Calculated properties

amorphous Ge35Sb20Se45; r2SCAN+rVV10 (remark: a learned potential made the glass); density 5.053 g/cm³; Young's modulus 30.246 GPa; mean coordination 2.967; mean bond length 2.545 Å; formation energy -0.098 eV/atom
MgBi2O5 (space group Cmcm, #63); DFT (r2SCAN); nearest neighbours (Mg–O) 2.04 Å; nearest neighbours (Bi–O) 2.12 Å
Sn2NiY (space group Immm, #71); DFT (r2SCAN); states at Fermi level with spin-orbit coupling 0.40 per eV per atom
YTeSe (space group Immm, #71); r2SCAN+rVV10; width of hyperbolic range 1.93 eV; mean interband ε2 from 800 to 2500 nm 2.7
Ga3PtNb12 (space group Pmmm, #47); DFT (r2SCAN); interband ε2 (3 eV) 20; interband ε2 (5 eV) 11
WAc6O12 (space group R-3, #148); DFT (r2SCAN); distance to the next valence band 0.00 eV
SnCuCa (space group P4/nmm, #129), (100) facet, 11.1 Å film; DFT (r2SCAN); surface energy 0.85 J/m2
C24H16Cu2FeI4N8 (space group P-1); r2SCAN+rVV10 shifted to the HSE06 gap; refractive index at 589 nm (at 23° from a) 1.86; refractive index at 589 nm (at 15° from b) 2.03; refractive index at 589 nm (at 26° from c) 2.24
B3N2As (space group P3m1, #156), at 8 GPa; HISS; density of states within about 0.2 eV of the Fermi level 0.046 states/eV per atom
Sc(OH)3 (space group R-3); DFT (r2SCAN); volume 8.7 Å³/atom
Ga7GeAs3S4 (space group Pm, #6), wavelength: 530, thickness: 600, diameter: 10, bias: 0.5, gap: HSE06, bands: semilocal; a photodiode's simulation (drift-diffusion, with HSE06's gap and AMSET on r2SCAN's bands); photodiode bandwidth 58.27 GHz; quantum efficiency at 530 nm 92 %; bandwidth-efficiency product 53.49 GHz; saturation current density 9295.8 A/cm²
UNdBr6 (space group Amm2, #38); r2SCAN+rVV10; electron mass within layers 0.67 m_e; electron density of states mass 0.53 m_e; effective density of conduction states at 300 K 9.6e+18 per cm³; distance to the next conduction band of its spin 0.29 eV; distance to the conduction bottom of the other spin 0.15 eV; hole mass 2.1 m_e